vdW-DF run on Ag₂Cs₂SeTe (P4mm) finished: volume of the conventional unit cell = 211.4 Å³, number of formula units Z = 1
r²SCAN run on K₂Rb₄O (I4/mmm) finished: unit cell volume (14 atoms) = 857.5 Å³, volume per atom = 61.25 Å³